At the DFT-r2SCAN level, the Li-Rh-Bi compound LiRh2Bi [#225] shows a magnetic moment per formula unit of 0.00 μB. According to DFT-HSE06, the Nb-Fe-Zn compound Nb3Fe8Zn [#156] (remark: not the ground state) has a magnetic moment of 18.25 μB/formula unit. At the DFT-r2SCAN level, YMgTl [P-62m] shows a total magnetic moment of 0.00 μB/formula unit. At the r2SCAN+rVV10 level, PbGeS3 [#36] shows a net moment of 0.00 μB/formula unit. According to DFT-PBE, MnGe3SSe3 [R3m] (remark: another spin order may be lower) has a net magnetic moment per formula unit of 5.00 μB. According to rev-vdW-DF2, LiEuPSe4 [#40] (remark: in its own antiferromagnetic order) has a total spin moment of 0.00 μB per formula unit. According to DFT-r2SCAN, Y3Ge [P21/m] (remark: the magnetic order is undecided) has a net magnetic moment per formula unit of 0.00 μB. According to DFT-PBEsol, the Mo-Co compound MoCo2 [#227] (remark: another spin order may be lower) has a net moment per formula unit of 1.15 μB. At the DFT (LDA) level, the barium molybdenum tungsten oxide BaMoWO6 [#149] (remark: another spin order may be lower) shows a magnetic moment of 1.91 μB/formula unit. At the r2SCANh level, Ga16CON14 [P-4m2] shows a net moment of 0.00 μB/formula unit. At the BEEF-vdW level, the Al-Pt-Mn compound Al5Pt4Mn [#123] (remark: another spin order may be lower) shows a total spin moment per formula unit of 1.98 μB. At the DFT-r2SCAN level, La5Sn2O12 [C2/m] shows a total magnetic moment per formula unit of 1.00 μB. According to DFT-r2SCAN, the titanium tin boride Ti2SnB [#194] has a net moment per formula unit of 0.00 μB. At the r2SCAN+rVV10 level, the lithium tin selenide LiSn4Se8 [#216] shows a net magnetic moment of 0.00 μB per formula unit. According to r2SCAN+U, BiCr2SbO8 [#65] has a magnetic moment of 0.00 μB per formula unit. At the DFT-r2SCAN level, chalcopyrite MgSnAs2 [I-42d] shows a total spin moment of 0.00 μB per formula unit. According to TM, ScMn3Pb2 [P-3m1] (remark: not the ground state) has a net magnetic moment of 6.45 μB per formula unit. According to DFT (LDA), the cobalt gallium germanide Co4GaGe3 [#146] has a magnetic moment of 0.66 μB per formula unit. At the DFT-PBEsol level, the calcium lanthanum telluride Ca4LaTe5 [#139] shows a total magnetic moment of 0.00 μB/formula unit. According to optB86b-vdW, GeBr2 [#31] has a net moment of 0.00 μB/formula unit. According to DFT-r2SCAN, Ce2Fe6Be11 [R-3m] has a net magnetic moment per formula unit of 0.00 μB. At the DFT-PBEsol level, SrRuTeO6 [#163] (remark: another spin order may be lower) shows a total magnetic moment per formula unit of 2.00 μB. According to DFT-r2SCAN, Co16Al14SiB [Cmmm] has a total spin moment per formula unit of 0.00 μB. At the DFT-r2SCAN level, LiNi3Al2 [P-3m1] (remark: the magnetic order is undecided) shows a net magnetic moment of 0.69 μB per formula unit.